When Li2Sn3PbCl10 (space group P1) is calculated with DFT-PBEsol (remark: doubtful: the cell and its end members may not have kept one structure), the mixing enthalpy with respect to P1 LiSn2Cl5 and P1 LiPb2Cl5 is 0.353 meV per atom.